Calculated properties

According to r2SCAN, CrMn2B4 (space group Immm) has a magnetization M of 0.50 μB per atom.
According to r2SCAN, a dilute Se solute in Zr2Fe3Si (space group P63/mmc) (remark: it replaces Si; with a chemical potential of -1.6 eV for the replaced atom) has a solution energy referenced to the solute's elemental chemical potential of -0.91 eV.
At the PBEsol level, Ba2HfPtO6 (space group Fm-3m) shows a min. optical phonon freq. at Γ (imag. as negative) of 114.4 1/cm, an average high-frequency dielectric constant of 5.888, a lattice thermal conductivity (κ_xx + κ_yy + κ_zz)/3 at 300 K of 7.976 W/(m·K), a Tr(κ_L)/3 at 300 K with zero isotopic mass variance of 8.016 W/(m·K), a directionally averaged long-wavelength refractive index of 2.427 and a linear birefringence (e-ray index minus o-ray index) of 0.000.
At the r2SCAN level, MoNbTi2 (space group C2/m) shows a DOS at the Fermi level of 1.26 per eV per atom.
According to OFR2, Al on the Hf site in AlB2-type HfB2 (space group P6/mmm) (12.5% Al-doped) has a DOS within ~0.4 eV of E_F of 0.090 states/eV per atom.
According to PET-OMAD-S (machine-learned potential), In2B4P3Sb3 (space group P3m1) has a min. optical phonon freq. at Γ (imag. as negative) of 38.54 1/cm.
According to SOGGA, SnCu5 (space group R32) has a DOS within ~0.2 eV of E_F of 0.282 states/eV per atom.
At the r²SCAN+rVV10 level, Cs3Dy3HfS8 (space group R-3m) shows a m_e* (∥ ab) of 0.48 m_0 and a m_e* along c of 0.81 m_0.
According to r²SCAN with spin–orbit coupling, holes in Ba4SrF10 (space group I4/m) (remark: The holes are so heavy that they may hop rather than move in bands, which the calculation assumes) has a S at carrier concentration 1e+18 cm⁻³ and T = 600 K of 889 μV/K, a S at carrier concentration 1e+19 cm⁻³ and T = 600 K of 691 μV/K, a S at carrier concentration 1e+20 cm⁻³ and T = 600 K of 492 μV/K and a S at carrier concentration 1e+21 cm⁻³ and T = 600 K of 294 μV/K.
At the r2SCAN level, Al3Sr (space group Pmmn) shows a calculated bandgap energy of 0.00 eV.
At the MACE-MPA-0 (machine-learned potential) level, a (100) slab of CoIr2 (space group C2/m) (9.3 Å thick film) shows a surface energy per unit area of 2.85 J m⁻².
According to r2SCAN, SnCdNa2S4 (space group C2) has a calculated E_g (direct) of 2.45 eV.